Crystal, Symmetry, Case, Method, Remark, Result
Rb2EuCl4, I4/mmm, -, r2SCAN+rVV10, -, avg. Bader charge (Rb) 0.89 e; avg. Bader charge (Eu) 1.55 e; avg. Bader charge (Cl) -0.83 e
Ca2Os2Ge2C, C2/m, -, PET-OMat-S (machine-learned potential), -, lowest zone-centre optic mode frequency (negative when imaginary) 99.13 1/cm
Ag2SnSiTe4, Fmm2, -, r2SCAN+rVV10, -, density 5.82 g/cm³
Ra2MgMoO6, Fm-3m, -, r²SCAN, -, energy above the convex hull 0.0 meV atom⁻¹; atomization energy per atom 5.52 eV per atom; density 7.97 g/cm³; formation enthalpy with spin-orbit coupling -2.791 eV per atom
Rb2CaH4, I4/mmm, conduction electrons, HSE06 with spin–orbit coupling, -, peak thermoelectric power factor per relaxation time at 300 K 17 ×10¹⁰ W/(m K² s); peak thermoelectric power factor per relaxation time at 600 K 34 ×10¹⁰ W/(m K² s); peak thermoelectric power factor per relaxation time at 900 K 54 ×10¹⁰ W/(m K² s)
Zr2PdSi2, Immm, "(100) slab, 3.8 Å film", r²SCAN, -, surface energy 2.2 J/m^2
CuNiRhF6, P42nm, -, r2SCAN+U, has imaginary modes; without LO-TO splitting, highest Γ-point phonon frequency 504 1/cm
Ba3In2TeO9, Immm, -, r²SCAN, -, number of 5s electrons per tellurium atom in filled states 0.7; barycentre of the filled part of the Te 5s band referenced to the valence band edge Ev -9.80 eV; number of 5p electrons per tellurium atom in filled states 1.2; barycentre of the filled part of the Te 5p band referenced to the valence band edge Ev -5.81 eV; number of 2p electrons per oxygen atom in filled states 5.1; barycentre of the filled part of the O 2p band referenced to the valence band edge Ev -2.16 eV
ullmannite-type BiIrTe, -, valence-band holes, r2SCAN with spin–orbit coupling, "The undoped crystal's own electrons and holes change the coefficient by 10 μV/K or more up to 10¹⁸ per cm³ at 600 K and up to 10¹⁹ at 900 K, and the second set's often at heavier doping and lower temperature too. Those values hang on the gap, and on giving electrons and holes the same relaxation time. r2SCAN usually makes a gap too narrow. HSE06 gives these bands a gap of 0.86 eV", thermoelectric power at 300 K and a carrier density of 1e+18 cm⁻³ 506 μV K⁻¹; thermoelectric power at 300 K and a carrier density of 1e+19 cm⁻³ 311 μV K⁻¹; thermoelectric power at 300 K and a carrier density of 1e+20 cm⁻³ 138 μV K⁻¹; thermoelectric power at 300 K and a carrier density of 1e+21 cm⁻³ 48 μV K⁻¹
Sn5Ge7, P3m1, "neutral Cu in an interstitial position (Cu_i), 36-atom cell, Sn-rich", LDA, doubtful: it includes the strain energy of another functional's geometry, energy of formation 1.2 eV
CaMg5O6, C2/m, -, r²SCAN, -, ΔHf -3.0 eV per atom
LaPt2SnSi, P4/nmm, -, r²SCAN, -, width of the photon-energy range with hyperbolic dispersion 0.00 eV; average interband ε₂ between 800 and 2500 nm 25
NaLi2InCl6, R3, -, r²SCAN, -, number of 5s electrons per indium atom in filled states 0.8; barycentre of the filled part of the In 5s band referenced to the valence band edge Ev -5.58 eV; number of 5p electrons per indium atom in filled states 1.4; number of 3p electrons per chlorine atom in filled states 5.6; barycentre of the filled part of the Cl 3p band referenced to the valence band edge Ev -1.08 eV
YBr2Cl, C2/m, -, r2SCAN+rVV10, -, volume 33 Å³ per atom
CrPSe3, Pnma, -, r2SCAN+rVV10, -, mean combined spin moment of each Cr atom and the polarization it induces 3 μ_B
La2NCl2F, Ibam, -, r²SCAN, -, energy above the convex hull 0.0 meV atom⁻¹; atomization energy per atom 5.65 eV per atom; density 5.19 g/cm³
BaMgH2O2At2, Cm, -, rMGGAC, -, conduction-band effective mass 0.31 mₑ
CaZn2Ga3, P6/mmm, -, r²SCAN, -, theoretical energy gap 0.0 eV
"GeSe(100) (Pnma) on SiO2(10-11) (P3221), fit 2", -, -, r2SCAN+rVV10 with HSE06 band edges, -, valence band lineup (GeSe measured from SiO2) 3.52 eV; conduction band lineup (GeSe measured from SiO2) -3.01 eV
TiPtSe2Te2, P-3m1, -, vdW-DF-cx, doubtful: it includes the strain energy of another functional's geometry, ΔHf -0.5 eV per atom
TiTa4Mo, C2/m, -, r²SCAN, -, number of 3d electrons per titanium atom in filled states 2.8; band center ε_3d − EF of occupied Ti states -1.23 eV; number of 5d electrons per tantalum atom in filled states 4.0; band center ε_5d − EF of occupied Ta states -1.85 eV; number of 4d electrons per molybdenum atom in filled states 5.4; band center ε_4d − EF of occupied Mo states -2.04 eV
BaMnTeO6, P312, -, r2SCAN+U, -, one-dimensional rms displacement of Ba atoms at 0 K 0.038 Å; one-dimensional rms displacement of Mn atoms at 0 K 0.036 Å; one-dimensional rms displacement of Te atoms at 0 K 0.030 Å; one-dimensional rms displacement of O atoms at 0 K 0.056 Å
TaNb2Ir, P42/mmc, -, r²SCAN, -, Bader volume averaged over Ta sites 15.3 Å³; Bader volume averaged over Nb sites 14.6 Å³; Bader volume averaged over Ir sites 23.6 Å³
La3Cu2Zn2Si4, Immm, -, r²SCAN, -, main component Vzz of the EFG tensor at Cu -1.33 ×10²¹ V/m²; EFG asymmetry parameter η at the Cu site 0.49; absolute value of the nuclear quadrupole coupling constant of copper 7.07 MHz; frequency of the uppermost Cu NQR line 3.68 MHz; main component Vzz of the EFG tensor at Zn 4.07 ×10²¹ V/m²; EFG asymmetry parameter η at the Zn site 0.44
PbIn8O8, Fm-3m, (331) surface, PBEsol, -, surface energy 0.5 J/m^2
Ba2Al3GaSe8, Pm, -, PET-OMat-S (machine-learned potential), -, polycrystalline transverse sound velocity 1.860 km s⁻¹; θD^el 197.8 K
BaInTaO5, C2/c, -, r2SCAN shifted to the HSE06 gap, -, long-wavelength refractive index 1.96; electronic part of the relative permittivity (εel) 3.84; refractive index at 589 nm 2.00; double refraction at long wavelengths 0.023; birefringence Δn at 589 nm 0.027; Vd 30
Ba3GeTe4, P4/mmm, -, MACE-MPA-0 (machine-learned potential), -, modulus of rigidity (Hill average) 17.48 GPa; VRH-averaged elastic modulus E 44.36 GPa; elastic stiffness coefficient c11 56.82 GPa; elastic stiffness coefficient c12 32.82 GPa; elastic stiffness coefficient c13 6.89 GPa; elastic stiffness coefficient c33 80.99 GPa
CsSm2CuSe4, Cmcm, -, r2SCAN+rVV10, -, elastic tensor component C11 95.6 GPa; elastic tensor component C12 35.6 GPa; elastic tensor component C13 24.0 GPa; elastic tensor component C22 74.4 GPa; elastic tensor component C23 37.8 GPa; elastic tensor component C33 88.2 GPa
BaSi2P2, P42mc, valence-band holes, HSE06 with spin–orbit coupling, -, peak thermoelectric power factor per relaxation time at 300 K 2.2 ×10¹⁰ W/(m K² s); peak thermoelectric power factor per relaxation time at 600 K 5.9 ×10¹⁰ W/(m K² s); peak thermoelectric power factor per relaxation time at 900 K 11 ×10¹⁰ W/(m K² s)
Rh3InSnSe2, R-3m, -, r²SCAN, -, shear modulus 54.5 GPa; elastic modulus (E) 140 GPa; Poisson coefficient 0.29; density 8.86 g/cm³; inverse volume compressibility 110 GPa; Ranganathan–Ostoja-Starzewski anisotropy index 0.25
Ba2MgSe3, Pnma, at 300 K, r2SCAN+rVV10, -, κ-weighted median phonon group velocity for transport along the most conductive direction 1.3 km s⁻¹; median relaxation time of heat-carrying phonons along the highest-κ direction 9.8 ps